DFT results

Q: What does DFT (r2SCAN) give for MgCu2-type LaAl₂?
A: The phonon energy ħω below which 50% of the resistivity ρ(77 K) arises is 12 meV.

Task: estimate the DFT (r2SCAN) result for La₃Pd₄Si₄ (Immm, #71).
Answer: phonon energy ħω below which 50% of the resistivity ρ(77 K) arises 11 meV

Task: estimate the PBEsol + spin-orbit coupling result for ZrTaC₂ (R3̄m, #166).
Answer: phonon energy ħω below which 50% of the resistivity ρ(77 K) arises 17 meV

Task: estimate the DFT-PBEsol result for Zr2Ni3P3 (Pnma).
Answer: phonon energy ħω below which 50% of the resistivity ρ(77 K) arises 18 meV

Task: estimate the DFT (r2SCAN) result for LaGe (Cmcm, #63).
Answer: phonon energy ħω below which 50% of the resistivity ρ(77 K) arises 12 meV